DFT results

Compound & Space group & Case & Functional & Remark & Result \\
\hline
ordered In0.25Al0.75N & #8 & Vac_Al, position 2a, x/a = 0.75, y/b = 0, z/c = 0.09 & r²SCAN with HSE06 band edges & further charges may be stable & (-2/-3) defect level above the top of the valence band 2.48 eV; (-2/-3) defect level below the bottom of the conduction band 1.02 eV \\
Co4HoB4 & #137 & - & r2SCAN & - & mean net atomic charge of Ho from Bader analysis 1.70 e; mean net atomic charge of Co from Bader analysis 0.00 e; mean net atomic charge of B from Bader analysis -0.42 e \\
TaNiBa2O6 & #225 & - & r²SCAN+U & - & ΔH_f -2.76 eV per atom \\
TiNiY2O6 & #146 & - & r²SCAN+U & - & V_zz at the Ni nucleus 0.021 ×10²¹ V/m²; electric field gradient asymmetry η at the nickel nucleus 0.00; size of the Ni NMR quadrupolar coupling C_Q 0.082 MHz; highest-frequency Ni NQR line 0.041 MHz; V_zz at the Ti nucleus 1.19 ×10²¹ V/m²; electric field gradient asymmetry η at the titanium nucleus 0.00 \\
MgCa12Sr3 & #123 & - & r2SCAN & - & V_zz at the Mg nucleus 0.27 ×10²¹ V/m²; electric field gradient asymmetry η at the magnesium nucleus 0.00; size of the Mg NMR quadrupolar coupling C_Q 1.31 MHz; highest-frequency Mg NQR line 0.394 MHz \\
Mg6La2Si3 & P31m & neutral Si vacancy, 66-atom cell & r2SCAN & - & mean density of states in a window of roughly ±0.4 eV centred on E_F 0.253 states/eV per atom \\
InGeSe3 & #162 & - & r²SCAN+rVV10 & - & electron occupation of the 5s subshell per indium atom 1.0; indium 5s band centre (filled states only, valence band top at zero) -5.51 eV; electron occupation of the 5p subshell per indium atom 1.6; electron occupation of the 4s subshell per germanium atom 1.3; germanium 4s band centre (filled states only, valence band top at zero) -9.15 eV; electron occupation of the 4p subshell per germanium atom 2.4 \\
K4Ce3PuSe8 & R-3m & - & r²SCAN+rVV10 & - & electron occupation of the 5f subshell per plutonium atom 5.3; plutonium 5f band centre (filled states only, valence band top at zero) -1.15 eV; electron occupation of the 4p subshell per selenium atom 4.8; selenium 4p band centre (filled states only, valence band top at zero) -2.70 eV \\